Sc4Ni2RhCu (R-3m); DFT-r2SCAN; average volume of scandium atoms by Bader partitioning 10.8 Å³; average volume of nickel atoms by Bader partitioning 20.5 Å³; average volume of rhodium atoms by Bader partitioning 24.7 Å³; average volume of copper atoms by Bader partitioning 20.6 Å³
Y5Si4 (P41212); DFT-r2SCAN; average volume of yttrium atoms by Bader partitioning 17.2 Å³; average volume of silicon atoms by Bader partitioning 31.1 Å³
SrRhSn (P4/nmm, No. 129); r2SCAN+rVV10; average volume of strontium atoms by Bader partitioning 21.3 Å³; average volume of rhodium atoms by Bader partitioning 21.9 Å³; average volume of tin atoms by Bader partitioning 33.0 Å³
MgZnIn2 (R-3m); DFT-r2SCAN; average volume of magnesium atoms by Bader partitioning 8.5 Å³; average volume of zinc atoms by Bader partitioning 18.2 Å³; average volume of indium atoms by Bader partitioning 30.5 Å³